Computed values

PET-MAD-S 1.6 (machine-learned potential) gives Cs2GeMgS4 in #121 a unit-cell volume of 464.5 Å³ and a number of atoms in the cell of 16.
r2SCAN+rVV10 predicts that HfTi2O6 in P42/mnm has a unit-cell volume (18 atoms) of 198.4 Å³.